Simulation summary

Crystal, Space group, Functional, Result
Ti2MoSn, Ama2, r2SCAN, cell volume 275.2 Å³; number of formula units Z 4
Ta3ZrNb2Sn2, Pmm2, PBEsol, cell volume (8 atoms) 149.3 Å³
tetragonal triuranium silicide, -, HSE06+D3, cell volume 289.9 Å³; number of formula units Z 4
monoclinic Pd₂Pt₂W, C2/m, MACE-MPA-0 (machine-learned potential), cell volume (Z = 2) 153.5 Å³; volume per atom 15.35 Å³
orthorhombic GaInAs₂, Amm2, PET-OMAD-S+D3(BJ) (machine-learned potential), cell volume 786.0 Å³; number of atoms in the cell 32; volume per atom 24.56 Å³
GaTi5S8, Cm, r2SCAN, cell volume 527.2 Å³; number of formula units Z 2
GaAlTeS, P3m1, rVV10, cell volume 107.3 Å³; number of atoms in the cell 4; volume per atom 26.82 Å³
orthorhombic osmium diphosphide, Cmce, rev-vdW-DF2, cell volume (12 atoms) 174.2 Å³